Computed values

formula & symmetry & functional & remark & result \\
\hline
LiO7P2V & P2_1 & r2SCAN+U & - & average phonon frequency of the Li atoms 362 1/cm; average phonon frequency of the V atoms 301 1/cm; average phonon frequency of the P atoms 645 1/cm; average phonon frequency of the O atoms 529 1/cm \\
EuGe3H2K3O10 & Pnma & r2SCAN shifted to the HSE06 gap & - & n∞ 1.57; high-frequency dielectric constant 2.48; index of refraction at 589 nm 1.59; optical anisotropy Δn in the long-wavelength limit 0.045; birefringence Δn at 589 nm 0.049; Abbe no. 62 \\
ScSiZr & P-62m & r²SCAN & With all its spins parallel, the crystal lies 15 meV per spin above this order in r2SCAN, which is far more than in the model. So its spins don't follow the model, and none of these values can be relied on & paramagnetic Curie temperature θp 482 K \\
stringhamite (CaCuSiO4·H2O) & - & r²SCAN & - & ratio of bulk modulus to shear modulus 1.95; vl 6.88 km s⁻¹; vt 3.79 km s⁻¹; vm 4.23 km s⁻¹; characteristic Debye temperature Θ 575 K; amorphous limit of the lattice thermal conductivity 1.7 W m-1 K-1 \\